DFT (r2SCAN) predicts that K$_{2}$CAs$_{2}$ in I4/mmm, no. 139 has a cell volume V (10 atoms) of 377.0 Å³. vdW-DF-cx gives ScGeSb in P4/nmm, no. 129 a cell volume V (6 atoms) of 126.0 Å³. PET-MAD-S 1.6 (machine-learned potential) gives W$_{3}$Ta$_{3}$PtAg in Pmmm, no. 47 a cell volume V (Z = 1) of 132.6 Å³. PET-OMat-S (machine-learned potential) gives BaSnF6 (barium hexafluorostannate) in R-3 a cell volume V (hexagonal axes) of 562.2 Å³, a number of formula units Z of 3 and a volume per atom of 23.43 Å³.